| formula | symmetry | case | functional | remark | result | experiment |
|---|---|---|---|---|---|---|
| Zn3PtPd4 | Pmmm | - | DFT (r2SCAN) | - | unscreened plasma energy of free electrons 5.36 eV; least unscreened plasma energy over polarisations 4.66 eV; plasmonic quality −ε1/ε2 at 633 nm 0.38; sunlight absorbed by an opaque piece 35 %; daylight through a 10 nm film 24 %; width of hyperbolic range 0.00 eV | - |
| BaSiF | R-3m | - | SevenNet-l3i5 (machine-learned potential) | - | volume 24 Å³ per atom | - |
| La2NiInO6 | P21/c | - | r2SCAN+U | - | gap slope with pressure -12.9 meV/GPa; calculated gap slope with log volume 1.86 eV; calculated least direct gap slope with log volume 0.61 eV; log moment slope with log volume 1.50; hydrostatic bulk modulus 144 GPa | - |
| BiInTi6 | P-6m2 | - | DFT (PBEsol) | - | density of states within about 0.4 eV of the Fermi level 1.285 states/eV per atom; highest zone-centre vibration of the computed cell 261.6 cm⁻¹ | - |
| Sr6STeSe4 | C2/m | on the lattice of Ba6STeSe4 | hybrid DFT (HSE06) | - | calculated band gap 3.0 eV | - |
| LaWN3 | C2/c | - | r2SCAN shifted to the HSE06 gap | - | onset of direct absorption at 1 per μm 3.45 eV; calculated onset above band gap 0.03 eV; onset of direct absorption at 10 per μm 3.58 eV; direct absorption at 589 nm 0.00 per μm; efficiency of an ideal solar cell 0.5 μm thick by direct absorption 1.4 % | - |
| BiInCs2I6 | R3 | [1-100], [0001] shear strain component = +1.5% | B3LYP | doubtful: the cells may differ in a second way, such as a distortion that only some of them made, so their differences needn't come from the stated change | calculated smallest direct gap 1.249 eV | - |
| Ca4Bi1.467As0.533O | I4/mmm | random alloy | r2SCAN+rVV10 | - | mean nearest neighbour distances (Ca–Bi) 3.30 Å; mean nearest neighbour distances (Ca–As) 3.19 Å | - |
| Re3Y on top of amorphous Al2O3 | - | - | DFT (r2SCAN) | a learned potential made the glass | work function of the parted electrode 2.83 eV; unrelaxed work of separation 2.80 J/m² | - |
| FeSe2 | Pa-3 | I on Se's site, in the growth that favours it most | r2SCAN with HSE06 band edges | - | formation energy with Fermi level at valence band top (charge +1) 1.45 eV; formation energy with Fermi level at valence band top (charge 0) 3.02 eV | - |
| CrMoW6 | P4/mmm | - | DFT (r2SCAN) | - | mean Bader charge (W) -0.10 e; mean Bader charge (Mo) 0.18 e; mean Bader charge (Cr) 0.41 e | - |
| Tl3Ca2UTe6 | C2/m | - | r2SCAN+rVV10 | - | elastic constant (C46) 10.9 GPa | - |
| (0 1 0)-oriented Co2MoTi3Si3 surface | Amm2 | 5.4 Å thick layer | optPBE-vdW | - | calculated band gap 0.0 eV | - |
| tantalum diantimonide (TaSb2) | C2/m | holes | HSE06 + SOC | - | highest power factor over relaxation time (300 K) 2.8 ×10¹⁰ W/(m K² s); highest power factor over relaxation time (600 K) 10 ×10¹⁰ W/(m K² s); highest power factor over relaxation time (900 K) 18 ×10¹⁰ W/(m K² s) | - |
| W3CsBr3Cl4 | P-31c | - | r2SCAN+U+rVV10 | - | bulk over shear modulus 2.23; longitudinal sound speed 2.08 km/s; transverse sound speed 1.10 km/s; mean sound speed 1.23 km/s; Debye temperature 119 K; minimum lattice thermal conductivity 0.25 W/(m K) | - |
| VTiMnSe4 | Cm | temperature: 600 K | DFT (r2SCAN) | - | frequency below which heat is carried in 100 nm grains (50%) 59 cm-1; frequency below which heat is carried in 100 nm grains (90%) 134 cm-1 | - |
| strontium gallium tantalate (Sr2GaTaO6) | I4/m | Ga_Sr | r2SCAN with HSE06 band edges | - | transition level above valence band (+1/-1) 2.91 eV; transition level below conduction band (+1/-1) 2.75 eV | - |
| Ag3BaSb2 | P-3m1 | - | r2SCAN+rVV10 | - | interband ε2 (0.5 eV) 41; interband ε2 (0.75 eV) 15; interband ε2 (1 eV) 5.9; interband ε2 (1.25 eV) 4.2; interband ε2 (1.5 eV) 7.7; interband ε2 (2 eV) 8.8 | - |
| rock-salt NaCl | Fm-3m | - | HSE06+D3 | - | formation energy -2.1 eV per atom | formation enthalpy -410.9 kJ/mol (rock salt (B1), 298 K) |
| Rh5HfY4 | P4/mmm | +1.5% [001] uniaxial strain, lateral dimensions fixed | DFT (r2SCAN) | - | density of states within about 0.2 eV of the Fermi level 0.460 states/eV per atom; uniaxial stress, positive in tension 3.202 GPa | - |
| AgLaBaTe2S | Cmcm | - | r2SCAN+rVV10 | - | field gradient Vzz (La) -3.30 ×10²¹ V/m²; field gradient's asymmetry (La) 0.30; quadrupole coupling size (La) 16.5 MHz; highest NQR line (La) 3.49 MHz; field gradient Vzz (Te) 15.4 ×10²¹ V/m²; field gradient's asymmetry (Te) 0.21 | - |
| C16H14N2O10 | P-1 | - | r2SCAN+rVV10 | - | mean Bader charge (C) 0.47 e; mean Bader charge (H) 0.41 e; mean Bader charge (O) -1.24 e; mean Bader charge (N) -0.50 e | - |
| Cs3CeU2S6 | C2/m | - | r2SCAN+rVV10 | - | mean electron effective mass 0.47 electron masses | - |
| Ga9Ir2 | Pc | - | DFT (r2SCAN) | - | plasma frequency 2.75 eV; rms Fermi velocity 4.76 ×10⁵ m/s; resistivity times mean free path 33.8 ×10⁻¹⁶ Ω m²; lowest plasma frequency 2.24 eV; highest plasma frequency 3.16 eV; resistivity times mean free path along best axis 28.0 ×10⁻¹⁶ Ω m² | - |